Computed values

1. Al4GaP5 [Imm2], gallium vacancy, in the growth that favours it most: r2SCAN with HSE06 band edges (remark: further charges may be stable) formation energy with Fermi level in mid gap 3.67 eV